Computed values

Br1 Sb1 Sr2 [R-3m, #166] | mBEEF (remark: doubtful: it includes the strain energy of another functional's geometry) | energy of formation -1.66 eV per atom
PbZrO$_3$ (001) [Pbam] with a TiN (100) [Fm-3m] overlayer | r2SCAN+rVV10 | shortest distance across 2.07 Å | interface dipole 0.36 eV
calcium sodium phosphate (NaCaPO$_4$) [Cmcm, #63] | r2SCAN | mean Bader basin volume (Na) 8.5 Å³ | mean Bader basin volume (Ca) 11.8 Å³ | mean Bader basin volume (P) 2.8 Å³ | mean Bader basin volume (O) 16.2 Å³
Li2Nb2SeS3 [P3m1], at 600 K | r2SCAN | median free path (heat carriers) 11 nm | median speed (heat carriers) 3.0 km/s | median lifetime (heat carriers) 4.4 ps